DFT results

[r2SCAN+rVV10] Si–C glass (64 at.% Si and 36 at.% C, density 2.368 g/cm³) (remark: a learned potential made the glass; this method failed its lab check; its conductivities tend to be low): κAF at 100 K = 0.383 W/m-K, κAF at 150 K = 0.568 W/m-K, κAF at 200 K = 0.689 W/m-K, κAF at 250 K = 0.767 W/m-K, κAF at 400 K = 0.882 W/m-K, κAF at 500 K = 0.915 W/m-K